Simulation summary

SiC (carborundum) (space group P3m1, #156), +1.5% uniaxial strain along [11-20] by r2SCAN meta-GGA → softest optical mode frequency at q = 0 (negative if unstable) 170.7 cm-1
Cd2HgZnSe4 (space group Amm2) by DFT-LDA → enthalpy of formation -0.5 eV atom⁻¹
Cu5Ga (space group Cmmm), +1% biaxial strain in the (001) plane by r2SCAN meta-GGA → softest optical mode frequency at q = 0 (negative if unstable) 135.1 cm-1
Ca₅As₄ (space group Cmce, #64), at 600 K by r²SCAN+rVV10 → third-order force as a percentage of the second-order force for classical thermal displacements 27, 100 × τ_4ph⁻¹/τ_total⁻¹ for heat-carrying modes 10, percentage of lattice thermal conductivity from wave-like tunnelling 31